{"compound": "Al₄Ni₂ZrSc", "space_group": "#38", "method": "r²SCAN", "magnitude of the Zr quadrupole coupling constant [MHz]": 29.5, "highest ν_NQR(Zr) [MHz]": 8.28}
{"compound": "SrCaMgF6", "space_group": "P-31c", "system": "holes", "method": "r2SCAN with spin–orbit coupling", "remark": "The holes are so heavy that they may hop rather than move in bands, which the calculation assumes", "thermoelectric power (TEP) at 600 K with doping of 1e+18 per cubic centimetre [μV/K]": 902, "thermoelectric power (TEP) at 600 K with doping of 1e+19 per cubic centimetre [μV/K]": 704, "thermoelectric power (TEP) at 600 K with doping of 1e+20 per cubic centimetre [μV/K]": 505, "thermoelectric power (TEP) at 600 K with doping of 1e+21 per cubic centimetre [μV/K]": 306}
{"compound": "C₄H₁₂F₂Ga₂N₂O₈P₂", "space_group": "#2", "system": "hole transport", "method": "HSE06 with spin–orbit coupling", "remark": "The holes are so heavy that they may hop rather than move in bands, which the calculation assumes", "thermoelectric power (TEP) at 900 K with doping of 1e+18 per cubic centimetre [μV/K]": 840, "thermoelectric power (TEP) at 900 K with doping of 1e+19 per cubic centimetre [μV/K]": 642, "thermoelectric power (TEP) at 900 K with doping of 1e+20 per cubic centimetre [μV/K]": 443, "thermoelectric power (TEP) at 900 K with doping of 1e+21 per cubic centimetre [μV/K]": 243}
{"compound": "Sr₆YMnB₆O₁₈", "space_group": "#2", "method": "r2SCAN+U", "bulk modulus K [GPa]": 87}
{"compound": "MgAg₂GeSe₄", "space_group": "#121", "method": "HSE06", "theoretical direct gap Eg^dir [eV]": 1.19, "calculated density [g/cm3]": 5.00, "decomposition energy (negative if stable) [meV/atom]": 14}
{"compound": "Li₄P₂S₆ (lithium hexathiohypodiphosphate)", "space_group": "#164", "method": "r²SCAN", "elastic modulus c11 [GPa]": 94.5, "elastic modulus c12 [GPa]": 25.1, "elastic modulus c13 [GPa]": 12.5, "elastic modulus c33 [GPa]": 61.5, "elastic modulus c44 [GPa]": 19.7, "elastic modulus c14 [GPa]": 0.5}
{"compound": "NH₄PO₂F₂", "space_group": "#62", "method": "HSE06", "theoretical direct gap Eg^dir [eV]": 7.47, "bandgap calculated with spin–orbit coupling (SOC) [eV]": 7.40}
{"compound": "AlZn₂CuSe₄", "space_group": "#121", "system": "n-type conduction", "method": "HSE06 with spin–orbit coupling", "max. power factor/τ (T = 300 K) [×10¹⁰ W/(m K² s)]": 1.6, "max. power factor/τ (T = 600 K) [×10¹⁰ W/(m K² s)]": 4.2, "max. power factor/τ (T = 900 K) [×10¹⁰ W/(m K² s)]": 7.6}
{"compound": "Y2Te", "space_group": "Pnma", "method": "HSE06", "theoretical band gap [eV]": 0.00}
{"compound": "Fe₂LaBa₃O₉", "space_group": "#164", "method": "r2SCAN+U", "distance between the nearest iron and oxygen atoms [Å]": 1.87, "distance between the nearest lanthanum and oxygen atoms [Å]": 2.31, "distance between the nearest barium and oxygen atoms [Å]": 2.78}
{"compound": "GaO (gallium monoxide)", "space_group": "#92", "system": "interstitial H", "method": "HSE06", "charge-state transition level (1+/1-) referenced to the VBM [eV]": 2.91, "charge-state transition level (1+/1-) under the CBM [eV]": 1.96}
{"compound": "C12H10Cl2N4Zn", "space_group": "C2/c", "method": "r2SCAN+rVV10", "bulk modulus K [GPa]": 19}